First-principles data

At the HSE06 level, Rb3TaO4 (Pnma) shows a computed band gap E<sub>g</sub> of 5.01 eV.
At the r2SCAN level, monoclinic Tl<sub>3</sub>InP<sub>2</sub>Sb<sub>2</sub> (C2, no. 5) shows a min. optical phonon freq. at Γ (imag. as negative) of 29.40 1/cm.
At the r2SCAN level, Ca3TaNb2N6 (C2/m) shows a formation enthalpy of -1.40 eV per atom.
At the r2SCAN level, trigonal copper(I) hexafluoroarsenate (CuAsF<sub>6</sub>) (P-31c, no. 163) shows a band gap pressure coefficient of -15.4 meV/GPa, a computed bandgap volume deformation potential α<sub>V</sub> of 0.33 eV, a computed slope of the minimum direct gap vs. ln(V/V<sub>0</sub>) of 0.33 eV and a K of 21.7 GPa.